DFT results

1. CuAlSeS (Cc): DFT (PBEsol) cell volume V (Z = 4) 313.8 Å³, volume per atom 19.61 Å³
2. TaCrMo2N4 (P-6m2): r2SCAN meta-GGA unit cell volume 78.09 Å³, number of formula units Z 1
3. monoclinic Li2CO3: revPBE+D3 conventional cell volume 230.4 Å³, number of formula units Z 4
4. Pt2GeSi (P21/m): DFT (PBE) cell volume V (8 atoms) 129.4 Å³, volume per atom 16.17 Å³
5. Hf2ZrSSe5 (P3m1): PBE+D3(BJ) volume of the conventional unit cell (9 atoms) 215.0 Å³, volume per atom 23.89 Å³
6. CuMn2As2O8 (P-1): MACE-MPA-0 (machine-learned potential) cell volume V 177.5 Å³, number of atoms in the cell 13
7. Na2PbS2 (P-3m1): r2SCAN meta-GGA volume of the unit cell 122.1 Å³, number of formula units Z 1, volume per atom 24.42 Å³
8. KLuGeS4 (P21): r2SCAN+rVV10 cell volume V (14 atoms) 339.4 Å³
9. Sc2S3 (C2/m): HSE06 hybrid DFT unit cell volume (20 atoms) 426.3 Å³
10. Rb2CaZn2SeS3 (Cm): DFT (PBEsol) cell volume V (18 atoms) 449.7 Å³
11. HfCo (Pnma): r2SCAN meta-GGA volume of the unit cell (Z = 4) 124.1 Å³
12. LiCaHg (P-6m2): r2SCAN meta-GGA cell volume (Z = 1) 75.63 Å³
13. Cs2RbAsF6 (Fm-3m): DFT-LDA volume of the conventional unit cell 758.0 Å³, number of atoms in the cell 40
14. MnNi5 (P-62m): DFT (PBEsol) unit cell volume 63.98 Å³, number of atoms in the cell 6, volume per atom 10.66 Å³
15. NaSc2Te4 (R-3m): r2SCAN+rVV10 unit cell volume (hexagonal axes, 21 atoms) 615.5 Å³
16. In2AlAs3 (P63mc): PET-OMat-S (machine-learned potential) volume of the conventional unit cell (12 atoms) 330.0 Å³